First-principles data

## AlInSb2 (#115)
GGA-PBE results
unit-cell volume: 132.6 Å³
number of formula units Z: 1

## Mg16Ge7Si8CN32 (#1)
r²SCANh results
unit cell volume (Z = 1): 700.2 Å³
volume per atom: 10.94 Å³

## Cd4OS3 (Pmn21)
r²SCAN results
cell volume: 366.2 Å³
number of formula units Z: 2
volume per atom: 22.89 Å³

## PdNiAgIn2 (P3m1)
MACE-MPA-0 (machine-learned potential) results
volume of the conventional unit cell (Z = 1): 93.85 Å³

## Sn5Te4 (#139)
MACE-MPA-0 (machine-learned potential) results
volume of the conventional unit cell: 610.9 Å³
number of formula units Z: 2
volume per atom: 33.94 Å³

## LiMn2S4 (#227)
r²SCAN results
cell volume: 999.0 Å³
number of formula units Z: 8
volume per atom: 17.84 Å³

## Ga (#64)
RPBE results
volume of the conventional unit cell: 172.8 Å³
number of atoms in the cell: 8

## ScNbO3 (#155)
r²SCAN results
unit cell volume (hexagonal axes, Z = 6): 353.7 Å³
volume per atom: 11.79 Å³